According to r2SCAN+rVV10, C30H28F4N12O6 (space group P-1) has a calculated direct gap Eg^dir of 3.04 eV.

At the HSE06 level, C13H14CuN4O2S (space group P-1) shows a calculated direct gap Eg^dir of 2.17 eV.

At the HSE06 level, La5Nb2O12 (space group C2/m) shows a calculated direct gap Eg^dir of 1.87 eV.

According to r2SCAN+rVV10, Pr(NH2SO3)3·2H2O (space group P-1) (remark: 4f levels left out) has a calculated direct gap Eg^dir of 6.21 eV.